PBEsol predicts that zinc-blende AlAs (F-43m) has a unit cell volume of 183.2 Å³, a number of formula units Z of 4 and a volume per atom of 22.90 Å³.

r2SCAN predicts that Ti3CN2 (P-3m1, No. 164) has a volume of the conventional unit cell (Z = 1) of 58.17 Å³.

PET-OMat-S (machine-learned potential) predicts that vanadium nickel arsenide (VNi5As) (P4/mmm, No. 123) has a unit-cell volume (Z = 1) of 85.67 Å³.

PBE gives HoFe8Pb3 (C2/c) a unit-cell volume of 799.7 Å³ and a number of atoms in the cell of 48.

r2SCAN gives strontium copper arsenide (SrCuAs) (P213, No. 198) a unit cell volume of 280.1 Å³ and a number of atoms in the cell of 12.

r2SCAN predicts that yttrium nickel silicide (Y2Ni3Si6) (P-3m1, No. 164) has a unit cell volume (Z = 1) of 170.1 Å³.

r2SCAN+D4 predicts that silver sulfide (AgS) (P-3m1, No. 164) has a unit cell volume of 81.76 Å³, a number of formula units Z of 2 and a volume per atom of 20.44 Å³.

LDA+U gives PbOS (P4/nmm, No. 129) a unit cell volume (6 atoms) of 99.70 Å³.